DFT results

Within MACE-MPA-0 (machine-learned potential), intermetallic Cu2GaZn3 [P-4m2, No. 115] is found to have a unit cell volume (6 atoms) of 98.44 Å³. Within r2SCAN, Zr2Ti2Ge3Si5 [C2, No. 5] is found to have a unit cell volume of 383.7 Å³ and a number of formula units Z of 2. intermetallic LaSr4 [R-3m, No. 166] was studied in PET-OMAD-S (machine-learned potential), where its volume of the unit cell (hexagonal axes, 15 atoms) equals 692.1 Å³ and its volume per atom equals 46.14 Å³. the hafnium vanadium nitride HfV2N [Cmc2_1, No. 36] was studied in MACE-MPA-0 (machine-learned potential), where its unit cell volume equals 213.3 Å³ and its number of atoms in the cell equals 16. the rubidium sodium cobalt chloride Rb3NaCo2Cl8 [P-3m1, No. 164] was studied in r²SCAN+U+rVV10, where its unit cell volume equals 400.8 Å³ and its number of atoms in the cell equals 14. Within r²SCAN+rVV10, KNO [Imm2] is found to have a unit cell volume of 451.0 Å³ and a number of atoms in the cell of 24. Within SCAN+rVV10, LaCo2Ag [P4/mmm] (remark: doubtful: it relaxed to a cell whose proportions differ from the given one's by over 8%) is found to have a volume of the conventional unit cell of 74.89 Å³ and a number of formula units Z of 1. Within LDA, intermetallic Sc3PtGa5 [P-62m, No. 189] is found to have a unit cell volume (9 atoms) of 149.8 Å³. Ag2TeS3 [Cc] was studied in r2SCAN, where its cell volume (24 atoms) equals 567.9 Å³. Within r2SCAN, Ag6SiO4(SeO4) [I4_1/amd, No. 141] is found to have a conventional cell volume (64 atoms) of 894.1 Å³. the iridium cobalt ruthenium silicide IrCo2RuSi4 [Pmmm, No. 47] was studied in r2SCAN, where its unit-cell volume equals 94.08 Å³ and its number of formula units Z equals 1. MnAsS4 [C2/m, No. 12] was studied in rVV10, where its unit cell volume equals 235.7 Å³, its number of formula units Z equals 2 and its volume per atom equals 19.64 Å³. Within PET-OMat-S (machine-learned potential), intermetallic Ru3Ni2Al5 [P2/m, No. 10] is found to have a volume of the unit cell (Z = 1) of 129.9 Å³. Ge4Sn4S2Te5Se [P2/m] was studied in PET-OMat-S (machine-learned potential), where its unit cell volume equals 436.4 Å³ and its number of formula units Z equals 1. the hafnium osmium silicide HfOsSi [P-62m, No. 189] was studied in LDA, where its unit cell volume equals 136.0 Å³ and its number of atoms in the cell equals 9. the barium magnesium cadmium sulfide BaMg8Cd3S12 [P1, No. 1] was studied in r²SCANh, where its conventional cell volume (24 atoms) equals 584.2 Å³. Within MACE-MPA-0 (machine-learned potential), RbHgBiBr3Cl3 [P1, No. 1] is found to have a volume of the unit cell of 352.5 Å³ and a number of atoms in the cell of 9. Y2Cr2O7 pyrochlore was studied in r2SCAN, where its cell volume V (Z = 8) equals 981.2 Å³. Ti2VNi3 [R-3m] was studied in r2SCAN, where its unit-cell volume (hexagonal axes) equals 232.0 Å³ and its number of atoms in the cell equals 18. La3AgO6 [P2/m] was studied in PBEsol, where its unit cell volume equals 150.8 Å³ and its number of formula units Z equals 1. CoS2 [Pa-3] was studied in r2SCAN, where its unit cell volume (12 atoms) equals 168.8 Å³. TaNbRu2 [P4/mmm] was studied in r2SCAN, where its unit cell volume equals 63.43 Å³ and its number of formula units Z equals 1. Within PBEsol, intermetallic CaIrCu [Imma, No. 74] is found to have a volume of the conventional unit cell (Z = 4) of 200.5 Å³ and a volume per atom of 16.70 Å³. Within PET-OMat-S (machine-learned potential), HfSi2O6 [C222, No. 21] is found to have a cell volume V of 310.0 Å³ and a number of atoms in the cell of 18.